[DFT (PBEsol)] Sc2WNiOs4B2 in P4/mbm: V/N = 13.0 Å³/atom
[DFT (r2SCAN)] Zr4SnN2S in P-6m2: V/N = 16.2 Å³/atom